First-principles data

[hybrid DFT (HSE06)] CsK2RhO2 (space group I4/mmm): conventional cell volume = 288.7 Å³, number of atoms in the cell = 12
[DFT (r2SCAN)] In3GaSe6 (space group R3): conventional cell volume (hexagonal axes) = 741.9 Å³, number of atoms in the cell = 30, volume per atom = 24.73 Å³
[DFT (r2SCAN)] Lu(TeO3)F (space group P21/m): conventional cell volume (12 atoms) = 202.1 Å³, volume per atom = 16.84 Å³
[DFT (r2SCAN)] CsSmZnTe3 (space group Cmcm): conventional cell volume = 908.2 Å³, number of atoms in the cell = 24, volume per atom = 37.84 Å³
[DFT (r2SCAN)] LiAg2H3S3 (space group Cm): conventional cell volume (18 atoms) = 303.7 Å³
[DFT (r2SCAN)] Zr2TcOs (space group P4/mmm): conventional cell volume (Z = 1) = 70.12 Å³
[DFT (r2SCAN)] Pb3Sb (space group Cmcm): conventional cell volume (16 atoms) = 498.4 Å³
[r²SCAN+rVV10] Mg3HgSe4 (space group P-43m): conventional cell volume (8 atoms) = 213.8 Å³